First-principles data

Task: estimate the r2SCAN+D4 result for PtHfSe2S2 (space group P-3m1) (temperature: 300).
Answer: τ_4ph⁻¹/τ_tot⁻¹ for heat-carrying modes (r2SCAN-BTE, T = 300 K) 6 % and phonon mean free path at which the normalized cumulative κ_L reaches 0.5 (BTE with r2SCAN, T = 300 K) 127.0 nm

Q: What does PET-OMAD-S (machine-learned potential) give for Li4I3Cl (space group #221)?
A: The Hill shear modulus is 15.72 GPa, the Young's modulus (Voigt–Reuss–Hill average) is 39.05 GPa, the highest phonon frequency at q = 0 for the cell used in the calculation is 243.9 cm⁻¹, the Poisson's ratio (Voigt–Reuss–Hill average) is 0.242, the polycrystalline P-wave velocity is 3.447 km s⁻¹ and the shear sound speed (polycrystalline) is 2.011 km s⁻¹.